formula; space group; case; method; remark; result
Ca2HfZrO6; P21/c; Zr vacancy; HSE06; -; "charge-state transition level (0/4-) referenced to the VBM 1.86 eV; charge-state transition level (0/4-) under the CBM 4.00 eV"
NiRu2Al3; Cmmm; -; r²SCAN; -; "imaginary part of the interband dielectric function at 3 eV 11; imaginary part of the interband dielectric function at 5 eV 5.2"
PtPd4V5; P4/mmm, no. 123; -; r²SCAN; -; "log-log slope of magnetic moment versus volume 4.02; bulk modulus of elasticity 168 GPa"
ordered Ge0.75Si0.25; Pmma, no. 51; -; SevenNet-l3i5 (machine-learned potential); -; frequency of the lowest Γ-point optical mode (negative values denote imaginary frequencies) 65.57 cm⁻¹
RuNdSi3; I4mm, no. 107; -; r²SCAN; -; ΔH_f -0.71 eV atom⁻¹
marcasite-type ruthenium dinitride; -; at 600 K; r²SCAN; -; "frequency at which the normalised accumulated lattice thermal conductivity reaches 50% 125 cm⁻¹; frequency at which the normalised accumulated lattice thermal conductivity reaches 90% 243 cm⁻¹"
Ti2K6O7(10-2) slab; P2_1/c, no. 14; KO termination above K, from the bulk band edges; r²SCAN; -; CBM depth below vacuum 0.01 eV
a-Hf0.57Nb0.23Ti0.2O2.12; -; -; r2SCAN+rVV10; a learned potential made the glass; "mean Born effective charge of hafnium 5.23 e; mean Born effective charge of niobium 5.84 e; mean Born effective charge of oxygen -2.50 e; mean Born effective charge of titanium 4.89 e"